DFT results

| compound | space group | case | functional | result |
|---|---|---|---|---|
| AgCuS(010) with a MnPt(001) overlayer | - | - | r²SCAN+rVV10 | d_min (film–substrate) 2.42 angstrom; interfacial dipole -0.47 eV |
| monoclinic AuSnAs | C2 | - | HSE06+SOC | undoped electrical conductivity over relaxation time at 300 K 0.084 ×10¹⁸ per Ω m s; undoped electrical conductivity over relaxation time at 600 K 1.2 ×10¹⁸ per Ω m s; undoped electrical conductivity over relaxation time at 900 K 4.5 ×10¹⁸ per Ω m s |
| rhombohedral Bi2AlCrO6 | R3 | - | hybrid DFT (HSE06) | maximum absolute local magnetic moment on Cr (atomic-sphere integration) 2.43 Bohr magnetons |
| NpTi2O6 | C2/m | - | r²SCAN+U | B_0 164 GPa |
| orthorhombic bismuth sulphide | - | native sulfur interstitial | r²SCAN+rVV10 with HSE06 band edges | (4+/2+) defect level above the top of the valence band 0.64 eV; (4+/2+) defect level below the bottom of the conduction band 1.35 eV; (2+/0) defect level above the top of the valence band 0.85 eV; (2+/0) defect level below the bottom of the conduction band 1.13 eV; (0/2-) defect level above the top of the valence band 1.71 eV; (0/2-) defect level below the bottom of the conduction band 0.28 eV |
| monoclinic ordered Hf0.5Zr0.5V5 | C2/m | biaxial ε_∥ = -1.6%, (001) plane | hybrid DFT (HSE06) | theoretical band gap 0.00 eV |
| triclinic C5H9NO3S | P-1 | - | r²SCAN+rVV10 | electron DOS mass m_de 5.8 m_e; conduction-band effective DOS at 300 K 3.5e+20 cm⁻³; splitting between the lowest and second-lowest conduction bands 0.00 eV; hole eff. mass 11 m_e; density-of-states mass m_d* for holes 7.5 m_e; valence band effective density of states N_v at 300 K 5.2e+20 cm⁻³ |
| Ti2Ta3Si4 | P21/c | - | DFT (r2SCAN) | small-sphere absorption in water over the 400–700 nm range 15 μm²/μm³; small-sphere absorption in water over the 700–1350 nm range 5.3 μm²/μm³ |